Computed values

r²SCAN+rVV10 shifted to the HSE06 gap run on Bi2GeS4 (Pnma) finished: theoretical absorption edge offset above Eg = 0.21 eV, energy at which direct absorption first reaches 10 per micrometre = 2.20 eV, direct optical absorption coefficient α at λ = 589 nm = 6.0 per μm, maximum theoretical PV efficiency for a 0.5-micrometer-thick absorber (direct absorption only) = 25.4 %
HSE06+SOC run on Pt2CsSe3 (R-3m), holes finished: Seebeck coefficient S at T = 900 K and doping concentration 1e+18 cm⁻³ = 776 μV/K, Seebeck coefficient S at T = 900 K and doping concentration 1e+19 cm⁻³ = 580 μV/K, Seebeck coefficient S at T = 900 K and doping concentration 1e+20 cm⁻³ = 382 μV/K, Seebeck coefficient S at T = 900 K and doping concentration 1e+21 cm⁻³ = 193 μV/K
r²SCAN+rVV10 run on C16H18Cu3N2O18P4 (P-1) finished: single-crystal elastic constant C45 = -6.3 GPa, single-crystal elastic constant C46 = -6.2 GPa, single-crystal elastic constant C56 = -1.5 GPa
HSE06 hybrid DFT run on Ba3AlP3 (P21/c) finished: theoretical Eg = 1.94 eV
r²SCAN+rVV10 with HSE06 band edges run on In4As3P (Pmm2), Mg dopant on an In site, site 1b at 0 0.5 0.02, in the growth that favours it most finished: E_f(q = 0, EF = E_VBM) = 0.93 eV, E_f(q = -1, EF = E_VBM) = 0.95 eV
r2SCAN meta-GGA run on AlCr3 (Fm-3m) finished: Nv at 300 K = 2.1e+19 cm^-3, ΔE to next VB (same spin) = 0.00 eV, energy distance to the opposite-spin VBM = 0.06 eV
r2SCAN meta-GGA run on In3Ag2PdLa3 (P-62m) finished: K0 = 68 GPa
r2SCAN meta-GGA run on Na2TbWO8P (Ibca) finished: electron DOS mass mde = 3.5 m_0, conduction band effective density of states Nc at 300 K = 1.7e+20 cm^-3, ΔE to next CB = 0.00 eV, hole effective mass mp* = 12 m_0, mdh* = 11 m_0, Nv at 300 K = 8.9e+20 cm^-3
HSE06 hybrid DFT run on Sc2Se3 (C2/c) finished: theoretical min. direct gap = 1.62 eV, theoretical band gap with SOC = 1.25 eV, theoretical min. direct gap (incl. SOC) = 1.61 eV; vs observed: Sc2Se3 (Fddd): band gap = 2.13 eV
HSE06 hybrid DFT run on Te2O3F2 (P-1), F-on-O antisite defect, site 2i at 0.14 0.68 0.07 (remark: further charges may be stable) finished: trap level Et − Ev (+/−) = 3.46 eV, trap depth Ec − Et (+/−) = 1.20 eV
r²SCAN+rVV10 run on BaAg2SiTeS3 (P1) finished: electron band mass = 0.48 m_0
PET-OMAD-S+D3(BJ) (machine-learned potential) run on Hg6MgSe5Te2 (R3m), -0.8% biaxial strain in the (0001) plane (remark: without LO-TO splitting) finished: highest-frequency Γ mode without LO–TO splitting = 315 cm-1
r²SCAN+rVV10 run on C12H17NO3S (P-1) finished: V/N = 8.8 Å³/atom
r²SCAN with HSE06 band edges run on AlLa3O6 (Cmc2_1), Pr dopant on a La site, site 4a at 0 0.11 0, in the growth that favours it most finished: E_f(q = +3, EF = E_VBM) = -1.05 eV, E_f(q = -1, EF = E_VBM) = 5.86 eV
r2SCAN meta-GGA run on CaTiGe2O7 (C2) finished: high-frequency dielectric constant = 3.89, refractive index = 1.97, birefringence Δn = 0.046, R (below Eg) = 0.107, electronic polarizability αe = 16.0 Å³ per formula unit, highest LO frequency of the IR-active modes = 906 cm-1
BEEF-vdW run on La14InAl (P4/mmm) finished: DOS near EF (about ±0.4 eV) = 1.527 states/eV per atom